According to r2SCAN, Hf<sub>2</sub>Co<sub>2</sub>Zn<sub>3</sub> (space group C2/m) has a sizes of spin moments (with spin-orbit coupling, Co) of 1.02 μB.
At the r2SCAN level, MnIrP (space group Pnma) shows a sizes of spin moments (with spin-orbit coupling, Mn) of 3.66 μB and a net spin moment (with spin-orbit coupling) of 3.55 μB per formula unit.
At the r2SCAN level, LiBa<sub>4</sub>Np<sub>3</sub>O<sub>12</sub> (space group Im-3m) shows a sizes of spin moments (with spin-orbit coupling, Np) of 1.60 μB.
At the r2SCAN level, CrFe<sub>2</sub>Pt<sub>8</sub> (space group C2/m) shows a sizes of spin moments (with spin-orbit coupling, Cr) of 3.19 μB, a sizes of spin moments (with spin-orbit coupling, Fe) of 3.41 μB, a sizes of spin moments (with spin-orbit coupling, Pt) of 0.22 μB and a net spin moment (with spin-orbit coupling) of 4.94 μB per formula unit.
According to r2SCAN+rVV10, Ba<sub>2</sub>BiCuS<sub>5</sub> (space group Cmc2<sub>1</sub>) has a sizes of spin moments (with spin-orbit coupling, Cu) of 0.42 μB.
At the r2SCAN level, PaTi<sub>2</sub>O<sub>6</sub> (space group P-31m) shows a sizes of spin moments (with spin-orbit coupling, Ti) of 0.29 μB.
According to r2SCAN, NaLa<sub>2</sub>PtO<sub>6</sub> (space group P2<sub>1</sub>/c) has a sizes of spin moments (with spin-orbit coupling, Pt) of 0.22 μB and a net spin moment (with spin-orbit coupling) of 0.66 μB per formula unit.
At the r2SCAN level, NaNpTaO6 (space group P-31c) shows a sizes of spin moments (with spin-orbit coupling, Np) of 0.93 μB and a net spin moment (with spin-orbit coupling) of 0.93 μB per formula unit.
At the r2SCAN level, LiAmO<sub>2</sub> (space group Pnma) shows a sizes of spin moments (with spin-orbit coupling, Am) of 5.19 μB and a net spin moment (with spin-orbit coupling) of 5.84 μB per formula unit.
At the r2SCAN+U level, CrHfSnO<sub>6</sub> (space group P-31c) shows a sizes of spin moments (with spin-orbit coupling, Cr) of 1.75 μB and a net spin moment (with spin-orbit coupling) of 2.00 μB per formula unit.
At the r2SCAN+U level, TlCu2ZrF8 (space group C2/m) shows a sizes of spin moments (with spin-orbit coupling, Cu) of 0.41 μB and a net spin moment (with spin-orbit coupling) of 0.99 μB per formula unit.
According to r2SCAN, Li4ZnReO6 (space group C2) has a sizes of spin moments (with spin-orbit coupling, Re) of 0.41 μB.
According to r2SCAN, Na<sub>3</sub>YbSi<sub>2</sub>O<sub>7</sub> (space group P6<sub>3</sub>/m) has a sizes of spin moments (with spin-orbit coupling, Yb) of 0.87 μB.
At the r2SCAN level, YbIr<sub>6</sub>Si<sub>4</sub> (space group P-6m2) shows a sizes of spin moments (with spin-orbit coupling, Yb) of 0.28 μB.
At the r2SCAN+rVV10 level, Ba<sub>2</sub>MnHfSe<sub>5</sub> (space group Cmc2<sub>1</sub>) shows a sizes of spin moments (with spin-orbit coupling, Mn) of 4.13 μB.
At the r2SCAN level, AgZn<sub>2</sub>WO<sub>6</sub> (space group P2<sub>1</sub>/c) shows a sizes of spin moments (with spin-orbit coupling, Ag) of 0.38 μB.
At the r2SCAN+rVV10 level, RbCeTeSe (space group R3m) shows a sizes of spin moments (with spin-orbit coupling, Ce) of 1.01 μB.
At the r2SCAN level, CrRh<sub>5</sub>Ir<sub>2</sub> (space group I4/mmm) shows a sizes of spin moments (with spin-orbit coupling, Cr) of 2.67 μB, a sizes of spin moments (with spin-orbit coupling, Rh) of 0.20 μB and a net spin moment (with spin-orbit coupling) of 1.59 μB per formula unit.
At the r2SCAN level, TlYbS2 (space group R-3m) shows a sizes of spin moments (with spin-orbit coupling, Yb) of 0.63 μB.
At the r2SCAN+rVV10 level, NpNTe (space group P4/nmm) shows a sizes of spin moments (with spin-orbit coupling, Np) of 2.14 μB and a sizes of spin moments (with spin-orbit coupling, N) of 0.19 μB.
According to r2SCAN+U, CaWF<sub>5</sub> (space group P2<sub>1</sub>/c) has a sizes of spin moments (with spin-orbit coupling, W) of 1.41 μB and a net spin moment (with spin-orbit coupling) of 2.96 μB per formula unit.
According to r2SCAN, NiPd<sub>8</sub>Au<sub>2</sub> (space group P-1) has a sizes of spin moments (with spin-orbit coupling, Ni) of 1.28 μB, a sizes of spin moments (with spin-orbit coupling, Pd) of 0.24 μB and a net spin moment (with spin-orbit coupling) of 3.10 μB per formula unit.
According to r2SCAN+U, Rb<sub>2</sub>CoAuO<sub>4</sub> (space group Amm2) has a sizes of spin moments (with spin-orbit coupling, Co) of 1.69 μB.
According to r2SCAN+U, TlPbPuBr<sub>6</sub> (space group P-31c) has a sizes of spin moments (with spin-orbit coupling, Pu) of 4.65 μB and a net spin moment (with spin-orbit coupling) of 4.86 μB per formula unit.
At the r2SCAN+rVV10 level, OsBr<sub>2</sub>Cl<sub>6</sub> (space group P2<sub>1</sub>/c) shows a sizes of spin moments (with spin-orbit coupling, Os) of 1.02 μB.
According to r2SCAN+U, Cs<sub>2</sub>Ba<sub>2</sub>PuO<sub>6</sub> (space group C2/m) has a sizes of spin moments (with spin-orbit coupling, Pu) of 1.99 μB and a net spin moment (with spin-orbit coupling) of 1.88 μB per formula unit.
At the r2SCAN+U level, CsCo<sub>2</sub>PaO<sub>6</sub> (space group Cmcm) shows a sizes of spin moments (with spin-orbit coupling, Co) of 2.76 μB and a sizes of spin moments (with spin-orbit coupling, O) of 0.23 μB.
According to r2SCAN+rVV10, RbCuCrTe<sub>2</sub>Se (space group P2<sub>1</sub>/m) has a sizes of spin moments (with spin-orbit coupling, Cr) of 2.94 μB, a sizes of spin moments (with spin-orbit coupling, Te) of 0.15 μB and a net spin moment (with spin-orbit coupling) of 2.48 μB per formula unit.
According to r2SCAN+U, orthorhombic Li2UF5 (space group Pmmn) has a sizes of spin moments (with spin-orbit coupling, U) of 2.42 μB.
At the r2SCAN+U level, Rb<sub>3</sub>Co<sub>2</sub>PaO<sub>6</sub> (space group C2/m) shows a sizes of spin moments (with spin-orbit coupling, Co) of 2.64 μB and a net spin moment (with spin-orbit coupling) of 5.99 μB per formula unit.
According to r2SCAN+U, NaNiIrO<sub>4</sub> (space group Imma) has a sizes of spin moments (with spin-orbit coupling, Ni) of 1.58 μB and a sizes of spin moments (with spin-orbit coupling, Ir) of 0.74 μB.
According to r2SCAN+U+rVV10, CoOs<sub>2</sub>F<sub>12</sub> (space group P-1) has a sizes of spin moments (with spin-orbit coupling, Co) of 2.63 μB and a sizes of spin moments (with spin-orbit coupling, Os) of 1.27 μB.